GePbC₂ (space group P3m1, trigonal)
functional: rev-vdW-DF2
unit cell volume (16 atoms): 247.2 Å³

Rh3Te2 (space group P21/m)
functional: r2SCAN meta-GGA
volume of the unit cell: 200.8 Å³
number of formula units Z: 2
volume per atom: 20.08 Å³

RhSnTe (space group P2₁/c, monoclinic)
functional: HSE06 hybrid DFT
unit cell volume (12 atoms): 265.2 Å³

Zn2(AsO4)(OH) (space group P-1)
functional: r2SCAN+rVV10
cell volume: 203.2 Å³
number of formula units Z: 2
volume per atom: 11.29 Å³

NiH₃IO₆·6H₂O (space group Pc, monoclinic)
functional: r2SCAN+rVV10
volume of the conventional unit cell (58 atoms): 454.7 Å³

SnGeAs2Se2 (space group Pnna)
functional: rVV10
cell volume: 686.5 Å³
number of formula units Z: 4

Y₃LuCo₄C₄ (space group I-42m, tetragonal)
functional: HSE06 hybrid DFT
remark: doubtful
volume of the unit cell (Z = 2): 371.7 Å³

Zr4Ta4HgAu3 (space group I4mm)
functional: r2SCAN+D3(BJ)-ATM
cell volume (Z = 2): 462.4 Å³

CHPNF₅ (space group Pnma, orthorhombic)
functional: HSE06+D3
conventional cell volume: 522.7 Å³
number of formula units Z: 4

zinc-blende lithium fluoride (space group F-43m, cubic)
functional: HSE06 hybrid DFT
cell volume V (8 atoms): 80.05 Å³
volume per atom: 10.01 Å³

Li₂RhGa (space group F-43m, cubic)
functional: r2SCAN meta-GGA
cell volume V: 209.8 Å³
number of atoms in the cell: 16

BaSrZr₂O₆ (space group P4/mmm, tetragonal)
functional: DFT (PBEsol)
unit-cell volume: 143.1 Å³
number of atoms in the cell: 10

PtCu₃Al₃ (space group R3m, rhombohedral)
functional: HSE06 hybrid DFT
unit-cell volume (hexagonal axes): 293.0 Å³
number of atoms in the cell: 21
volume per atom: 13.95 Å³

Ni₃Tl₂Se₂ (space group R-3m, rhombohedral)
functional: r2SCAN meta-GGA
unit cell volume (hexagonal axes): 386.8 Å³
number of formula units Z: 3
volume per atom: 18.42 Å³

Pt5Ag3 (space group R-3m)
functional: r2SCAN meta-GGA
unit cell volume (hexagonal axes): 380.1 Å³
number of atoms in the cell: 24

HfSSe (space group C2/m)
functional: PET-OMat-S+D3(BJ) (machine-learned potential)
volume of the unit cell: 552.5 Å³
number of formula units Z: 8